1. AcHFI [R3m]: r2SCAN+D3(BJ) formation energy -2.47 eV atom⁻¹
2. CsPtWO6 (cesium platinum tungsten oxide) [Imma]: DFT (r2SCAN) formation energy -1.61 eV atom⁻¹
3. SrLa2TiO6 (strontium lanthanum titanium oxide) [C2/m]: DFT (PBEsol) formation energy -3.29 eV atom⁻¹
4. Mn2Co3Tl intermetallic [Cmmm]: DFT (PBEsol) formation energy 0.27 eV atom⁻¹
5. LaFe8Si5 (lanthanum iron silicide) [I4/mcm]: DFT (r2SCAN) formation energy -0.32 eV atom⁻¹
6. CsAg5Te3 [P42/mnm]: MS2 formation energy -0.30 eV atom⁻¹
7. NaTl2CrCl6 (sodium thallium chromium chloride) [P-3m1]: r2SCAN+rVV10 (remark: doubtful: it includes the strain energy of another functional's geometry) formation energy -1.55 eV atom⁻¹
8. TlBi3In7SbS18 [Pm]: HSE06+D3 formation energy -0.57 eV atom⁻¹